Calculated properties

tetragonal Sn<sub>6</sub>NpLa (P4/mmm), Sn-119 Mossbauer data by DFT (r2SCAN) => average Mössbauer isomer shift (IS) referenced to CaSnO<sub>3</sub> or SnO<sub>2</sub> 2.44 mm/s
orthorhombic Sn<sub>3</sub>Se<sub>2</sub>S (Immm), Sn-119 Mossbauer data by r2SCAN+rVV10 => average Mössbauer isomer shift (IS) referenced to CaSnO<sub>3</sub> or SnO<sub>2</sub> 3.72 mm/s
hexagonal Sn<sub>4</sub>V<sub>6</sub>YGe<sub>2</sub> (P6/mmm), Sn-119 Mossbauer data by DFT (r2SCAN) => average Mössbauer isomer shift (IS) referenced to CaSnO<sub>3</sub> or SnO<sub>2</sub> 1.82 mm/s
trigonal Sn<sub>2</sub>AuAgLa<sub>2</sub> (P3m1), Sn-119 Mossbauer data by DFT (r2SCAN) => average Mössbauer isomer shift (IS) referenced to CaSnO<sub>3</sub> or SnO<sub>2</sub> 1.83 mm/s
orthorhombic Sn<sub>2</sub>CoLa (Cmcm), Sn-119 Mossbauer data by DFT (r2SCAN) => average Mössbauer isomer shift (IS) referenced to CaSnO<sub>3</sub> or SnO<sub>2</sub> 1.95 mm/s
BaCo4Sn6 (I-42m), 119Sn Mössbauer spectrum by DFT (r2SCAN) => average Mössbauer isomer shift (IS) referenced to CaSnO<sub>3</sub> or SnO<sub>2</sub> 1.97 mm/s
tetragonal Sn<sub>3</sub>InPt<sub>12</sub> (P4/mmm), Sn-119 Mossbauer data by DFT (r2SCAN) => average Mössbauer isomer shift (IS) referenced to CaSnO<sub>3</sub> or SnO<sub>2</sub> 1.42 mm/s
Sn5Sb (P6/mmm), 119Sn Mössbauer spectrum by DFT (r2SCAN) => average Mössbauer isomer shift (IS) referenced to CaSnO<sub>3</sub> or SnO<sub>2</sub> 2.63 mm/s
orthorhombic Sn<sub>3</sub>Se<sub>3</sub>S (Cmcm), Sn-119 Mossbauer data by r2SCAN+rVV10 => average Mössbauer isomer shift (IS) referenced to CaSnO<sub>3</sub> or SnO<sub>2</sub> 2.94 mm/s
hexagonal SnLuLi (P6<sub>3</sub>mc), Sn-119 Mossbauer data by DFT (r2SCAN) => average Mössbauer isomer shift (IS) referenced to CaSnO<sub>3</sub> or SnO<sub>2</sub> 1.72 mm/s